Simulation summary

At the PBEsol level, TiMnPtTl (F-43m) (remark: doubtful) shows a unit cell volume of 257.6 Å³ and a number of atoms in the cell of 16.
At the WC level, Cu₂AlGaS₂Se₂ (C2) shows a unit cell volume of 323.9 Å³ and a number of formula units Z of 2.
At the PET-MAD-S 1.6+D3(BJ) (machine-learned potential) level, C2H8FN4O4P (Cc) shows a volume of the unit cell (80 atoms) of 732.6 Å³.
According to HSE06, WPN (P-6m2) has a volume of the conventional unit cell (6 atoms) of 72.90 Å³.
At the PBE level, SnSi₃C₂Ge₂ (P3m1) shows a cell volume V (8 atoms) of 139.5 Å³.
According to r2SCAN, Rb2CaThTe4 (P2/m) has a cell volume V (Z = 1) of 317.6 Å³ and a volume per atom of 39.70 Å³.
According to HSE06, RbCl₂ (C2/m) has a conventional cell volume of 452.7 Å³ and a number of formula units Z of 4.
According to PBEsol, Zr₂CuGe₄ (Cmcm) has a unit-cell volume of 469.9 Å³ and a number of formula units Z of 4.
At the PBEsol level, AuAlS₂ (R3m) shows a unit-cell volume (hexagonal axes) of 214.1 Å³ and a number of formula units Z of 3.
At the r2SCAN level, Sr₂SmBiO₆ (P2₁/c) shows a unit-cell volume (20 atoms) of 306.2 Å³ and a volume per atom of 15.31 Å³.
According to PBE, Ca₄Al₂Mn₂O₁₁ (P4/mmm) (remark: not the ground state) has a volume of the unit cell (Z = 1) of 210.1 Å³.
According to SevenNet-l3i5 (machine-learned potential), K₂TaNbO₆ (R3m) has a cell volume V (hexagonal axes) of 401.8 Å³ and a number of atoms in the cell of 30.
According to PBEsol, TiNiIn (P6₃/mmc) has a unit cell volume of 91.63 Å³, a number of formula units Z of 2 and a volume per atom of 15.27 Å³.
At the MS-B86bl level, Y2Pd4SnSi3 (Amm2) shows a volume of the unit cell of 363.8 Å³ and a number of formula units Z of 2.
According to PBEsol, Zr2AuGa3 (R-3m) has a cell volume V (hexagonal axes) of 307.5 Å³ and a number of atoms in the cell of 18.
At the r2SCAN level, CaZn2AlGa (F222) shows a conventional cell volume (Z = 4) of 375.5 Å³.